First-principles data

F-43m AlSb(111)A on F-43m InP(111)B, fit 4 was studied in HSE06 (remark: not checked against measurements), where its valence offset (film less substrate) equals 0.85 eV and its conduction offset (film less substrate) equals 1.02 eV.

Fm-3m LiBr(100) on I4mm BaSrTi2O6(110) [perovskite (100)] was studied in r²SCAN+rVV10 with HSE06 band edges, where its valence offset (film less substrate) equals 0.742 eV and its conduction offset (film less substrate) equals 3.57 eV.

the ZrO2 (001) (P42/nmc)/SrTiO3 (100) (Pm-3m) heterojunction was studied in r²SCAN+rVV10 with HSE06 band edges, where its valence offset (film less substrate) equals -1.06 eV and its conduction offset (film less substrate) equals 1.30 eV.

the Zr3GeO8 (001) (I-42m)/ScN (100) (Fm-3m) heterojunction was studied in r²SCAN+rVV10 with HSE06 band edges, where its valence offset (film less substrate) equals -2.91 eV and its conduction offset (film less substrate) equals 1.88 eV.

the AlSb (110) (F-43m)/SrTa2O6 (001) (Pnma) heterojunction was studied in r²SCAN+rVV10 with HSE06 band edges, where its valence offset (film less substrate) equals 3.89 eV and its conduction offset (film less substrate) equals 0.64 eV.

Within r²SCAN+rVV10 with HSE06 band edges, R-3c Ga2O3(0001) on R-3c TeO3(0001) is found to have a valence offset (film less substrate) of 0.363 eV and a conduction offset (film less substrate) of 1.85 eV.

P-4m2 InGaAs2(100) [zincblende (110)] on I-42d AgAlSe2(101) was studied in r²SCAN+rVV10 with HSE06 band edges, where its valence offset (film less substrate) equals 0.99 eV and its conduction offset (film less substrate) equals -0.77 eV.

the MgO2H2 (0001) (P-3m1)/BaMg2Bi2 (0001) (P-3m1) heterojunction was studied in r²SCAN+rVV10 with HSE06 band edges, where its valence offset (film less substrate) equals -4.96 eV and its conduction offset (film less substrate) equals 1.01 eV.

the BaCO3 (100) (Pnma)/CaZn2P2 (0001) (P-3m1) heterojunction was studied in r²SCAN+rVV10 with HSE06 band edges, where its valence offset (film less substrate) equals -2.97 eV and its conduction offset (film less substrate) equals 1.80 eV.

Within r²SCAN+rVV10 with dielectric-dependent hybrid r²SCAN band edges, the BeTe (100) (F-43m)/CuBr (100) (F-43m) heterojunction, lattice match 2 (remark: not checked against measurements) is found to have a valence offset (film less substrate) of 0.29 eV and a conduction offset (film less substrate) of 0.34 eV.

Within r²SCAN+rVV10 with HSE06 band edges, the CdS (11-20) (P63mc)/YN (100) (Fm-3m) heterojunction is found to have a valence offset (film less substrate) of -0.833 eV and a conduction offset (film less substrate) of 0.294 eV.

Within r²SCAN+rVV10 with HSE06 band edges, the CdAs2 (100) (I4122)/TeO3 (01-12) (R-3c) heterojunction is found to have a valence offset (film less substrate) of 2.49 eV and a conduction offset (film less substrate) of 0.26 eV.

Within r²SCAN+rVV10 with HSE06 band edges, the Si (110) (Fd-3m)/AlGaAs2 (100) (P-4m2) [zincblende (110)] heterojunction, lattice match 2 (remark: not checked against measurements) is found to have a valence offset (film less substrate) of 0.07 eV and a conduction offset (film less substrate) of -0.56 eV.

the InGaP2 (100) (P-4m2) [zincblende (110)]/AlInAs2 (112) (P-4m2) [zincblende (110)] heterojunction, lattice match 3 was studied in r²SCAN+rVV10 (remark: not checked against measurements), where its valence offset (film less substrate) equals -0.19 eV and its conduction offset (film less substrate) equals 0.06 eV.

Within r²SCAN+rVV10 with HSE06 band edges, Cmce Ba5Sb4(001) on Fm-3m BaS(100) is found to have a valence offset (film less substrate) of 2.17 eV and a conduction offset (film less substrate) of -0.182 eV.

Within r²SCAN+rVV10 with HSE06 band edges, the ZnGeAs2 (110) (I-42d)/Si (110) (Fd-3m) heterojunction is found to have a valence offset (film less substrate) of 0.227 eV and a conduction offset (film less substrate) of 0.132 eV.

Within r²SCAN+rVV10 with HSE06 band edges, the MgSiN2 (100) (Pna21)/SrZn2P2 (10-11) (P-3m1) heterojunction is found to have a valence offset (film less substrate) of -2.43 eV and a conduction offset (film less substrate) of 1.71 eV.

Within r²SCAN+rVV10 with HSE06 band edges, the LuNiSb (110) (F-43m)/K2O (110) (Fm-3m) heterojunction, lattice match 2 is found to have a valence offset (film less substrate) of 2.28 eV and a conduction offset (film less substrate) of -0.592 eV.

Fm-3m SrF2(110) on F-43m GaN(110) was studied in r²SCAN+rVV10 with HSE06 band edges, where its valence offset (film less substrate) equals -3.74 eV and its conduction offset (film less substrate) equals 2.33 eV.

Within r²SCAN+rVV10 with HSE06 band edges, the Ba3In2O6 (001) (I4/mmm)/InSe (0001) (R3m) heterojunction is found to have a valence offset (film less substrate) of 0.49 eV and a conduction offset (film less substrate) of 1.49 eV.

Pnma LaAsTe(001) on P-3m1 Ag2BaS2(0001) was studied in r²SCAN+rVV10 with HSE06 band edges, where its valence offset (film less substrate) equals 1.22 eV and its conduction offset (film less substrate) equals -0.313 eV.